DFT results

| Compound | Space group | Theory | n(V 3d) per atom summed over filled states | Centroid of the occupied V 3d PDOS (EF = 0) [eV] | n(Mn 3d) per atom summed over filled states | Centroid of the occupied Mn 3d PDOS (EF = 0) [eV] | n(B 2p) per atom summed over filled states | Centroid of the occupied B 2p PDOS (EF = 0) [eV] |
|---|---|---|---|---|---|---|---|---|
| V2MnB2 | P4/mbm, No. 127 | r²SCAN | 3.9 | -2.96 | 5.8 | -2.54 | 2.7 | -4.37 |